At the HSE06 hybrid DFT level, the (10-10) surface of magnesium cyanamide (MgCN2) (space group P63/mmc) (top layer CN2, then 2 Mg, from the bulk band edges) shows a surface electron affinity of 2.02 eV.
At the HSE06 hybrid DFT level, the (11-20) surface of indium tellurate (In2TeO6) (space group P321) (top layer In, then 4 O, from the bulk band edges) shows a surface electron affinity of 4.63 eV.
According to r2SCAN+U, the (210) surface of RbCrV2O7 (space group P2/c) (top layer 2 O, then O, from the bulk band edges) has a surface electron affinity of 4.93 eV.
According to HSE06 hybrid DFT, the (110) surface of Zn2BeO3 (space group Imm2) (top layer half a layer of O, then Zn, from the bulk band edges) has a surface electron affinity of 3.02 eV.
According to HSE06 hybrid DFT, the (111) surface of MnSc2O4 (space group Fd-3m) (ending in half a plane of Sc over Mn, from the bulk band edges) has a surface electron affinity of -0.58 eV.
At the r2SCAN meta-GGA level, the (010) surface of ZnPdPt2O6 (space group Cmmm) (top layer half a layer of ZnPd, then 2 O, from the bulk band edges) shows a surface electron affinity of 2.79 eV.
At the r2SCAN meta-GGA level, the (111) surface of cesium 5-azidotetrazolate (CsCN7) (space group P212121) (top layer half a layer of N, then half a layer of N, CN (out of CN2), CsN (out of CsN2) and 2 N, from the bulk band edges) shows a surface electron affinity of 2.58 eV.
At the r2SCAN+D4 level, the (100) surface of CsNaTe (space group P4/nmm) (thickness t = 7.9 Å) shows a surface electron affinity of 1.85 eV.
According to r2SCAN meta-GGA, the (101) surface of Bi4Ta2O11 (space group P-1) (top layer 2 O (out of BiO2), then Bi (out of BiO2) and Bi, from the bulk band edges) has a surface electron affinity of 2.47 eV.
According to HSE06 hybrid DFT, the (001) surface of CsTlF2 (space group C2/m) (thickness t = 10.8 Å) has a surface electron affinity of 1.41 eV.
At the r2SCAN meta-GGA level, the (001) surface of HoCuS2 (space group Pnma) (ending in Cu over half a plane of S and 2 Ho, from the bulk band edges) (remark: 4f levels left out) shows a surface electron affinity of 3.62 eV.
According to r2SCAN meta-GGA, the (12-32) surface of AlCr3VS8 (space group R3m) (ending in S over CrS (out of Cr2S3), VS2 (out of CrVS4) and Al, from the bulk band edges) has a surface electron affinity of 5.59 eV.
According to N12, the (010) surface of BaCuBiSe3 (space group P21/m) (thickness t = 8.3 Å) has a surface electron affinity of 2.89 eV.
According to HSE06 hybrid DFT, the (100) surface of cubic BaTiO3 (space group Pm-3m) (ending in TiO2 over BaO, from the bulk band edges) has a surface electron affinity of 4.47 eV. Measurements on BaTiO3 (phase not stated) find a surface electron affinity of 3.82 eV (conduction band minimum relative to vacuum).
According to HSE06 hybrid DFT, the (010) surface of BaFe2(P2O7)F2 (space group Pmmn) (top layer half a layer of Fe, then O, from the bulk band edges) has a surface electron affinity of 1.39 eV.
According to r2SCAN meta-GGA, a (001) film of CdHfF6 (about 8 Å thick, with Cl for the outermost F) has an electron affinity of 4.32 eV.
According to HSE06 hybrid DFT, the (111) surface of SnGeF6 (space group Fm-3m) (top layer half a layer of Sn, then 3 F, from the bulk band edges) has a surface electron affinity of 2.76 eV.
At the r2SCAN meta-GGA level, the (111) surface of Mg5CrS6 (space group C2/m) (top layer Mg2S2, then MgCrS2, from the bulk band edges) shows a surface electron affinity of 3.18 eV.
At the r2SCAN+SOC level, the (110) surface of SrLaAuGe (space group F-43m) (thickness t = 10.6 Å) shows a surface electron affinity of 2.75 eV.
According to HSE06 hybrid DFT, the (110) surface of reidite-type hafnium silicate (top layer 2 O, then HfSi, from the bulk band edges) has a surface electron affinity of 1.99 eV.
At the r2SCAN+U level, the (11-20) surface of MnIn2SnO6 (space group R3) (top layer O, then O, O and MnIn2Sn, from the bulk band edges) shows a surface electron affinity of 5.43 eV.
At the r2SCAN meta-GGA level, the (21-30) surface of 2H delafossite silver indium oxide (top layer AgO2, then 2 In, from the bulk band edges) shows a surface electron affinity of 4.58 eV.
At the r2SCAN meta-GGA level, the (10-14) surface of natrotantite (Na2Ta4O11) (top layer 2 O, then Ta2O, from the bulk band edges) shows a surface electron affinity of 3.82 eV.
At the r2SCAN meta-GGA level, the (110) surface of Ba5Nb2O10 (space group Cmc21) (top layer half a layer of Ba4O2, then O, from the bulk band edges) shows a surface electron affinity of 0.39 eV.
According to optB88-vdW, the (010) surface of K2Cd3SnP4 (space group Cm) (thickness t = 8.6 Å) has a surface electron affinity of 3.80 eV.
According to PBEsol+D3, the (010) surface of CaAuBiSe3 (space group P21/m) (thickness t = 8.1 Å) has a surface electron affinity of 3.85 eV.
At the HSE06 hybrid DFT level, the (010) surface of La2MgPtO6 (space group P21/c) (ending in 2 O over La, from the bulk band edges) shows a surface electron affinity of 2.31 eV.
According to HSE06 hybrid DFT, the (010) surface of NdP5 (space group P21/m) (top layer P, then P, P and P, from the bulk band edges) (remark: 4f levels left out) has a surface electron affinity of 4.79 eV.
According to BEEF-vdW, the (100) surface of CoVO4 (space group C2/m) (16.6 Å film) has a surface electron affinity of 7.64 eV.
According to vdW-DF2, the (100) surface of K2CdSnS4 (space group I-4) (thickness t = 18.1 Å) has a surface electron affinity of 4.34 eV.
At the DFT (PBEsol) level, a neutral S vacancy in a sheet of Hf2SnS6 (36-atom cell) shows an electron affinity of 5.50 eV.
At the r2SCAN meta-GGA level, the (110) surface of LaY2TaO7 (space group Cmcm) (top layer half a layer of O, then 3 O, from the bulk band edges) shows a surface electron affinity of 2.97 eV.